HgSnS (P3m1), electrons
functional: HSE06 + SOC
Seebeck coefficient α for a doping density of 1e+18/cm³ at 900 K: -165 μV/K
Seebeck coefficient α for a doping density of 1e+19/cm³ at 900 K: -369 μV/K
Seebeck coefficient α for a doping density of 1e+20/cm³ at 900 K: -231 μV/K
Seebeck coefficient α for a doping density of 1e+21/cm³ at 900 K: -94 μV/K